Compound  Symmetry  Method  Remark  Magnetic moment [μB/formula unit]
Ta2GaN  P63/mmc, no. 194  r²SCAN  -  0.00
Sc2NiGaO6  R3, no. 146  r²SCAN  another spin order may be lower  1.0
Cs3VF8  P63mc, no. 186  PBE+U  -  0.00
Ti3W5Ir2  P4/mmm, no. 123  r²SCAN  -  0.00
Ca4Mg  P63/mmc, no. 194  r²SCAN  -  0.00
CsBe6Si9P15  Cm, no. 8  r2SCAN+rVV10  -  0.00
ReP  P-6m2, no. 187  r2SCAN+rVV10  -  0.00
Ce3Co8P6  Cmmm, no. 65  r²SCAN  -  1.48
Sr2FeGe2O7  P-421m, no. 113  PBE+U  -  0.00
Ca2NiN2  I4/mmm, no. 139  r²SCAN  -  0.00
Ca6RuN5  Cmcm  r²SCAN  -  0.00
PtAu2Al6  Immm  r²SCAN  -  0.00